compound; symmetry; system; functional; calculated surface band gap [eV]
SrSnSiS₄; P2₁/m; (001) surface, Sn-terminated, with S beneath; r²SCAN; 2.31